Computed values

Na3NiAu2Bi3 (P-62m) by DFT (r2SCAN) => shear modulus G 22 GPa, Young's modulus of elasticity 57 GPa